[DFT-PBEsol] FeRhNi2 (P4/mmm): polycrystalline P-wave velocity = 6.127 km s⁻¹, transverse wave speed c_T in a polycrystalline solid = 3.300 km s⁻¹, Debye temperature Θ_D from the average sound velocity = 485.2 K